Computed values

[r²SCAN] Rb2Sb2OF10 (P21/c): nearest neighbours (Sb–F) = 1.89 Å, nearest neighbours (Sb–O) = 1.92 Å, nearest neighbours (Rb–F) = 2.84 Å
[r²SCAN] Tl3RuO7 (Pbam): nearest neighbours (Ru–O) = 1.83 Å, nearest neighbours (Tl–O) = 2.22 Å
[r2SCAN+rVV10] C6H5NO7PbS (P-1): nearest neighbours (Pb–O) = 2.44 Å
[r2SCAN+rVV10] C8H10Br3NO8Pb (P-1): nearest neighbours (Pb–O) = 2.35 Å